DFT results

1. wurtzite zinc sulfide: r²SCAN+SOC VB split-off energy 0.055 eV, VB spin splitting 0.00 meV, spin-splitting energy ΔE (CB) 0.00 meV
2. MgZnS2 [P-4m2]: r²SCAN+SOC VB split-off energy 0.066 eV, VB spin splitting 0.00 meV, spin-splitting energy ΔE (CB) 0.00 meV
3. Zn3BeS4 [I-42m]: r²SCAN+SOC VB split-off energy 0.064 eV, VB spin splitting 0.00 meV, spin-splitting energy ΔE (CB) 0.00 meV
4. Zn3InAlSe6 [R3]: r²SCAN+SOC VB split-off energy 0.35 eV, VB spin splitting 21 meV, linear spin-splitting coefficient for holes 0.30 eV Å, spin-splitting energy ΔE (CB) 0.00 meV
5. CsLiHgSe2 [I-4m2]: r²SCAN+SOC VB split-off energy 0.30 eV, VB spin splitting 0.00 meV, linear spin-splitting coefficient for holes 0.07 eV Å, spin-splitting energy ΔE (CB) 0.00 meV
6. Rb2KIrF6 [C2/m]: r²SCAN+SOC VB split-off energy 0.76 eV, VB spin splitting 0.00 meV, linear spin-splitting coefficient for holes 0.00 eV Å, spin-splitting energy ΔE (CB) 0.00 meV, linear spin-splitting coefficient of the conduction band 0.00 eV Å
7. Zn3In2Se6 [R3]: r²SCAN+SOC VB split-off energy 0.35 eV, VB spin splitting 6 meV, linear spin-splitting coefficient for holes 0.21 eV Å, spin-splitting energy ΔE (CB) 0.00 meV
8. Cu2GaBSe4 [I-4]: r²SCAN+SOC VB split-off energy 0.16 eV, VB spin splitting 25 meV, linear spin-splitting coefficient for holes 0.33 eV Å, spin-splitting energy ΔE (CB) 0.00 meV
9. Li6Te2S [I4/mmm]: r²SCAN+SOC VB split-off energy 0.67 eV, VB spin splitting 0.00 meV, linear spin-splitting coefficient for holes 0.00 eV Å, spin-splitting energy ΔE (CB) 0.00 meV, linear spin-splitting coefficient of the conduction band 0.00 eV Å
10. BeAl2S4 [I-42m]: r²SCAN+SOC VB split-off energy 0.076 eV, VB spin splitting 0.00 meV, spin-splitting energy ΔE (CB) 0.00 meV
11. pyrochlore yttrium hafnate: r²SCAN+SOC VB split-off energy 0.19 eV, VB spin splitting 0.00 meV, linear spin-splitting coefficient for holes 0.00 eV Å, spin-splitting energy ΔE (CB) 0.00 meV, linear spin-splitting coefficient of the conduction band 0.00 eV Å